Simulation summary

r²SCAN+rVV10 with HSE06 band edges gives an InP (110) [F-43m]/BaSnF6 (01-12) [R-3] stack a VBM of the film relative to the substrate of 4.94 eV and a CBM of the film relative to the substrate of -1.42 eV. r²SCAN+rVV10 with HSE06 band edges gives a ZnTe (110) [F-43m]/BaHBr (001) [P4/nmm] stack a VBM of the film relative to the substrate of 0.790 eV and a CBM of the film relative to the substrate of -1.26 eV. r²SCAN+rVV10 with dielectric-dependent hybrid r²SCAN band edges predicts that a ZnSiAs2 (110) [I-42d]/CuInS2 (110) [I-42d] stack (remark: not checked against measurements) has a VBM of the film relative to the substrate of 0.35 eV and a CBM of the film relative to the substrate of 0.97 eV. r²SCAN+rVV10 with HSE06 band edges predicts that a MgBr2 (0001) [P-3m1]/ZnCN2 (110) [I-42d] stack has a VBM of the film relative to the substrate of -0.766 eV and a CBM of the film relative to the substrate of -0.227 eV. r²SCAN+rVV10 with HSE06 band edges predicts that a BN (0001) [P63/mmc]/ErNiSb (110) [F-43m] stack (remark: 4f levels left out) has a VBM of the film relative to the substrate of -3.66 eV and a CBM of the film relative to the substrate of 1.46 eV. r²SCAN+rVV10 with HSE06 band edges gives a GaSb (110) [F-43m]/SnS (100) [Pnma] stack a VBM of the film relative to the substrate of 0.46 eV. r²SCAN+rVV10 with HSE06 band edges gives R-3m RbNdS2(0001) on Fm-3m HfO2(111) (remark: 4f levels left out) a VBM of the film relative to the substrate of 4.75 eV and a CBM of the film relative to the substrate of 2.39 eV. r²SCAN+rVV10 with HSE06 band edges predicts that a BaMgF4 (010) [Cmc21]/Al2TiO5 (010) [Cmcm] stack has a VBM of the film relative to the substrate of -2.32 eV and a CBM of the film relative to the substrate of 2.42 eV. r²SCAN+rVV10 with HSE06 band edges gives Fm-3m RbBr(100) on P2/c ZnWO4(010) a VBM of the film relative to the substrate of 0.415 eV and a CBM of the film relative to the substrate of 1.43 eV. r²SCAN+rVV10 with HSE06 band edges gives a NiO (100) [Fm-3m]/Ge (100) [Fd-3m] stack a VBM of the film relative to the substrate of -1.65 eV and a CBM of the film relative to the substrate of 2.31 eV. r²SCAN+rVV10 with HSE06 band edges predicts that an YVO4 (100) [I41/amd]/MoTe2 (0001) [P63/mmc] stack has a VBM of the film relative to the substrate of -3.37 eV and a CBM of the film relative to the substrate of -0.121 eV. r²SCAN+rVV10 with HSE06 band edges predicts that a MgF2 (100) [P42/mnm]/Na4OI2 (001) [I4/mmm] stack has a VBM of the film relative to the substrate of -5.33 eV and a CBM of the film relative to the substrate of 0.577 eV. r²SCAN+rVV10 with HSE06 band edges predicts that R-3 MgPSe3(0001) on F-43m GaN(111)A has a VBM of the film relative to the substrate of 1.49 eV and a CBM of the film relative to the substrate of 1.49 eV. r²SCAN+rVV10 with HSE06 band edges gives a CaO (100) [Fm-3m]/Ge (111) [Fd-3m] stack a VBM of the film relative to the substrate of -3.51 eV and a CBM of the film relative to the substrate of 1.13 eV. r²SCAN+rVV10 with HSE06 band edges gives Pnma Tl2BeF4(001) on Pnma Bi2S3(100) a VBM of the film relative to the substrate of -1.34 eV and a CBM of the film relative to the substrate of 2.10 eV. r²SCAN+rVV10 with HSE06 band edges predicts that a Ca3Ti2O7 (100) [Cmc21]/AlGaAs2 (001) [P-4m2] [zincblende (100)] stack has a VBM of the film relative to the substrate of -2.95 eV. r²SCAN+rVV10 with HSE06 band edges predicts that F-43m AlSb(110) on F-43m InP(100), fit 2 has a VBM of the film relative to the substrate of 0.590 eV and a CBM of the film relative to the substrate of 0.762 eV. r²SCAN+rVV10 with HSE06 band edges predicts that a NbBO4 (100) [I41/amd]/HfO2 (111) [Fm-3m] stack has a VBM of the film relative to the substrate of 0.00 eV and a CBM of the film relative to the substrate of -1.13 eV. r²SCAN+rVV10 with HSE06 band edges predicts that a MgO (100) [Fm-3m]/BaF2 (111) [Fm-3m] stack, coincidence cell 2 has a VBM of the film relative to the substrate of 3.32 eV and a CBM of the film relative to the substrate of 1.18 eV. r²SCAN+rVV10 with HSE06 band edges gives a K3Sb (0001) [P63/mmc]/Ga4GeO8 (20-1) [C2/m] stack a VBM of the film relative to the substrate of 4.58 eV and a CBM of the film relative to the substrate of 1.20 eV. r²SCAN+rVV10 with HSE06 band edges gives Fm-3m PbSe(111) on R-3m TlSbTe2(0001) a VBM of the film relative to the substrate of -0.310 eV and a CBM of the film relative to the substrate of -0.111 eV. r²SCAN+rVV10 with HSE06 band edges predicts that a GaP (110) [F-43m]/SrN6 (001) [Fddd] stack has a VBM of the film relative to the substrate of 2.41 eV and a CBM of the film relative to the substrate of -0.29 eV. r²SCAN+rVV10 with HSE06 band edges gives a BaF2 (110) [Fm-3m]/CuInTe2 (110) [I-42d] stack a VBM of the film relative to the substrate of -4.79 eV and a CBM of the film relative to the substrate of 3.21 eV. r²SCAN+rVV10 with HSE06 band edges gives a ZnS (100) [F-43m]/KNbO3 (010) [Amm2] stack a VBM of the film relative to the substrate of 1.41 eV and a CBM of the film relative to the substrate of 1.52 eV. r²SCAN+rVV10 with HSE06 band edges gives a ZrOS (110) [P213]/CaCN2 (11-20) [R-3m] stack a VBM of the film relative to the substrate of -0.25 eV and a CBM of the film relative to the substrate of -1.62 eV. r²SCAN+rVV10 with HSE06 band edges gives R-3m GaGeTe(0001) on P-1 Bi4O7(010) a VBM of the film relative to the substrate of 0.416 eV and a CBM of the film relative to the substrate of -0.871 eV. r²SCAN+rVV10 with HSE06 band edges gives an Y2O3 (110) [Ia-3]/BeSe (110) [F-43m] stack a VBM of the film relative to the substrate of -2.64 eV and a CBM of the film relative to the substrate of -0.30 eV. r²SCAN+rVV10 with HSE06 band edges gives Pnma YF3(101) on I41/a CaMoO4(112) a VBM of the film relative to the substrate of -2.23 eV and a CBM of the film relative to the substrate of 3.27 eV. r²SCAN+rVV10 with HSE06 band edges predicts that a Cu2O (110) [Pn-3m]/InGaSb2 (001) [P-4m2] [zincblende (100)] stack has a VBM of the film relative to the substrate of -1.14 eV and a CBM of the film relative to the substrate of 0.70 eV. r²SCAN+rVV10 with HSE06 band edges predicts that a MgCl2 (0001) [P-3m1]/CdTe (110) [F-43m] stack has a VBM of the film relative to the substrate of -3.55 eV and a CBM of the film relative to the substrate of 2.16 eV. r²SCAN+rVV10 with HSE06 band edges predicts that a 4H SiC (0001)A/AlGaN2 (010) [Pmc21] [wurtzite (10-10)] stack, coincidence cell 4 has a VBM of the film relative to the substrate of 1.47 eV and a CBM of the film relative to the substrate of 0.219 eV. r²SCAN+rVV10 with HSE06 band edges predicts that a BaO2 (001) [I4/mmm]/Si3N4 (10-10) [P63/m] stack has a VBM of the film relative to the substrate of 0.0380 eV and a CBM of the film relative to the substrate of -1.90 eV.